First-principles data

With r2SCAN, we obtain for Ba6Sn2Ge in P-62m a states at Fermi level with spin-orbit coupling of 0.02 per eV per atom.
Calculations on holes in the valence band of potassium hexafluoroantimonate (KSbF6) in P4_2/mcm with r²SCAN + SOC (remark: The holes are so heavy that they may hop rather than move in bands, which the calculation assumes) yield a Seebeck coefficient at 900 K (doping 1e+18 per cm³) of 922 μV/K, a Seebeck coefficient at 900 K (doping 1e+19 per cm³) of 723 μV/K, a Seebeck coefficient at 900 K (doping 1e+20 per cm³) of 525 μV/K and a Seebeck coefficient at 900 K (doping 1e+21 per cm³) of 327 μV/K.
With r²SCAN+rVV10, we obtain for Cs3SiS3 in C2/m an electrons per atom (filled shells, Cs 5p) of 6.0, a band centre from the valence band top (filled shells, Cs 5p) of -8.38 eV, an electrons per atom (filled shells, Si 3p) of 2.3, an electrons per atom (filled shells, S 3p) of 5.1 and a band centre from the valence band top (filled shells, S 3p) of -1.68 eV.
With r2SCAN, we obtain for SrNiRhAs2 in P4/nmm an electrons per atom (filled shells, Ni 3d) of 8.9, a band centre from the Fermi level (filled shells, Ni 3d) of -2.12 eV, an electrons per atom (filled shells, Rh 4d) of 8.4, a band centre from the Fermi level (filled shells, Rh 4d) of -2.90 eV, an electrons per atom (filled shells, As 4s) of 1.7 and a band centre from the Fermi level (filled shells, As 4s) of -11.70 eV.
With r²SCAN+rVV10, we obtain for Cs3Sb2Br3Cl6 in P-3m1 a field gradient Vzz (Sb) of -5.47 ×10²¹ V/m², a field gradient's asymmetry (Sb) of 0.00, a quadrupole coupling size (Sb) of 71.9 MHz, a highest NQR line (Sb) of 21.6 MHz, a field gradient Vzz (Br) of 25.2 ×10²¹ V/m² and a field gradient's asymmetry (Br) of 0.07.
With AFQMC on cohesion (against r²SCAN), we obtain for NaLiCdO2 in P3m1 a correction by AFQMC to the cohesive energy of 0.02 eV per atom.
Calculations on ordered BeTe0.5Se0.5 in P-4m2 (calculated at 300 K) with r2SCAN yield a frequency below which heat is carried (50%) of 78 cm-1 and a frequency below which heat is carried (90%) of 143 cm-1.
Calculations on Tl2MnSnSe4 in I-42m with r²SCAN+rVV10 yield a hole mass (in the ab plane) of 0.44 m_e and a hole mass (along c) of 2.5 m_e.
Calculations on Sr3Y4S8 in C2/m with r²SCAN+rVV10 yield an electrons per atom (filled shells, Y 4d) of 1.9, an electrons per atom (filled shells, S 3p) of 5.0 and a band centre from the Fermi level (filled shells, S 3p) of -4.40 eV.
Calculations on MgPt2B in P6_222 with r2SCAN yield a states at the Fermi level per eV per atom of its element (Pt 5d) of 0.28 and a states at the Fermi level per eV per atom of its element (B 2p) of 0.45.
With r2SCAN, we obtain for BaRu2Si2 in Fddd a unscreened plasma energy of free electrons of 2.11 eV, a least unscreened plasma energy over polarisations of 1.56 eV, a lowest plasmon of 12.55 eV, a sunlight absorbed by an opaque piece of 53 %, a daylight through a 10 nm film of 27 % and a width of hyperbolic range of 0.00 eV.
With r²SCAN + SOC, we obtain for conduction-band electrons in double perovskite Ba2YSbO6 a Seebeck coefficient at 300 K (doping 1e+18 per cm³) of -389 μV/K, a Seebeck coefficient at 300 K (doping 1e+19 per cm³) of -202 μV/K, a Seebeck coefficient at 300 K (doping 1e+20 per cm³) of -98 μV/K and a Seebeck coefficient at 300 K (doping 1e+21 per cm³) of -40 μV/K.
Calculations on CsPbInCl6 in P312 (biaxial ε∥ = +1.5%, (0001) plane) with r2SCAN yield an energy relative to the unstrained cell of 1.259 meV/atom and a mean in-plane stress, positive in tension of 0.392 GPa.
Calculations on a (010)-oriented SrAgAl2Si surface in Imm2 (thickness t = 10.9 Å) with r2SCAN yield a mean distance to the nearest neighbour of 2.700 Å, a distance between the film's outermost nuclei of 9.283 Å and a shortest distance between two atoms of 2.497 Å.
With r2SCAN, we obtain for Ta2Nb5Pt in I4/mmm a formation energy of -0.22 eV per atom.
Calculations on Mg2ZnS3 in Cc with r2SCAN (remark: signs depend on the cell's orientation) yield an ions' part of the Pockels coefficient (r33) of -0.19 pm/V, an ions' part of the Pockels coefficient (r62) of -0.18 pm/V, an ions' part of the Pockels coefficient (r21) of -0.20 pm/V, an ions' part of the Pockels coefficient (r11) of 0.19 pm/V, an ions' part of the Pockels coefficient (r42) of 0.10 pm/V and an ions' part of the Pockels coefficient (r23) of 0.12 pm/V.